First-principles data

Within DFT (PBEsol), indium replacing cadmium (site 2 of 5) in orthorhombic Cd7ZnS8 in Amm2 (1 in 14) is found to have a substitution energy E_sub of 0.8 eV.

Magnesium replacing indium in B2 RhIn (1 in 16) was studied in r2SCAN meta-GGA, where its substitution energy E_sub equals -0.7 eV.

Within DFT-LDA, indium replacing palladium (12-fold site) in triclinic PdNi2Ge2 in P1 (1 in 6) (remark: doubtful: it includes the strain energy of another functional's geometry) is found to have a substitution energy E_sub of 1.7 eV.

Within r²SCAN+D3(BJ)-ATM, Hg substituting for Zn in SrPtCuZn in R3m (1 in 8) is found to have a substitution energy E_sub of 0.6 eV.

Ti substituting for Ta (site 3 of 3) in Ta3WO6 in R3 (1 in 12) was studied in r²SCAN+D3(BJ), where its substitution energy E_sub equals -2.5 eV.

Within DFT-LDA, Pb substituting for Ge (site 9 of 13) in Ge13Si3 in R3m (1 in 39) (remark: doubtful: it includes the strain energy of another functional's geometry) is found to have a substitution energy E_sub of 0.8 eV.

Tantalum replacing scandium in tetragonal Sc2Pt9Ni in P4/mmm (1 in 4) was studied in vdW-DF2 (remark: doubtful: it includes the strain energy of another functional's geometry), where its substitution energy E_sub equals 1.3 eV.

Within MACE-MPA-0 (machine-learned potential), bismuth replacing tin (site 1 of 2) in tetragonal YRu4Sn6 in I-42m (1 in 18) is found to have a substitution energy E_sub of 0.9 eV.

Cobalt replacing rhodium in rhombohedral La2Rh3Ni in R-3m (1 in 12) was studied in PET-OMat-S (machine-learned potential), where its substitution energy E_sub equals 1.0 eV.

Tantalum replacing zirconium in hexagonal Zr2NiZn3 in P63/mmc (1 in 12) was studied in HSE06 hybrid DFT, where its substitution energy E_sub equals 1.0 eV.

Platinum replacing zinc (site 2 of 2) in monoclinic zinc diarsenide (1 in 8) was studied in DFT-LDA (remark: doubtful: it includes the strain energy of another functional's geometry), where its substitution energy E_sub equals 0.9 eV.

Within r2SCAN meta-GGA, tellurium replacing indium in chalcopyrite copper indium selenide in I-42d (1 in 8) is found to have a substitution energy E_sub of 3.0 eV.

Cadmium replacing aluminum (site 3 of 3) in tetragonal NbIr4Al5 in P4/mmm (1 in 20) was studied in DFT (PBEsol), where its substitution energy E_sub equals 2.6 eV.

Pb substituting for Al in Ti5ZnAl2 in C2/m (1 in 8) was studied in r²SCAN+rVV10+SOC, where its substitution energy E_sub equals 1.1 eV.

Within DFT (PBEsol), Ag substituting for Mg in Mg4IrCu in I422 (1 in 32) is found to have a substitution energy E_sub of 0.5 eV.

S substituting for O in Ca6Al2O in C2/m (1 in 4) was studied in r2SCAN meta-GGA, where its substitution energy E_sub equals 2.5 eV.